DFT results

crystal, space group, method, result
BaEu2PtO5, P-4b2, r²SCAN, cell volume (Z = 2) 265.0 Å³
CoB, Pnma, PBEsol, unit cell volume 60.14 Å³; number of formula units Z 4
In2TiOBr4, P4mm, r²SCAN, unit-cell volume (8 atoms) 233.0 Å³
NiZnTi2O6, R3, PBEsol, "conventional cell volume (hexagonal axes, 30 atoms) 300.7 Å³"
IrYF6, R-3, LC-ωPBE, "unit cell volume (hexagonal axes, Z = 3) 406.7 Å³"
ZrWSi, P-62m, r²SCAN, volume of the unit cell 150.7 Å³; number of formula units Z 3
InGeTe2, P4/mmm, PET-MAD-S 1.6 (machine-learned potential), unit cell volume (4 atoms) 113.7 Å³
Li5Sc4TiIr4InSn5, I-4, r²SCANh, unit cell volume 680.0 Å³; number of atoms in the cell 40
LaPbO, P4/nmm, HSE06, unit cell volume (6 atoms) 144.9 Å³; volume per atom 24.15 Å³
LiZrCu4, F-43m, PET-OMAD-S (machine-learned potential), unit cell volume 324.7 Å³; number of formula units Z 4
PtSi5C5Sn, P3m1, PET-OMat-S (machine-learned potential), unit cell volume (Z = 1) 151.2 Å³
Cd3TeSe2, Cc, r²SCAN+rVV10, volume of the unit cell 727.9 Å³; number of formula units Z 4
CsMg4Sb3, P4/mmm, PBE, conventional cell volume (8 atoms) 263.0 Å³
CsCN, Pmmn, HSE06, unit cell volume 191.6 Å³; number of atoms in the cell 6
MgZn2Al2O6, R3m, SevenNet-l3i5 (machine-learned potential), volume of the conventional unit cell (hexagonal axes) 358.2 Å³; number of formula units Z 3
MnRuAl, P4/nmm, PBEsol, volume of the unit cell 73.58 Å³; number of formula units Z 2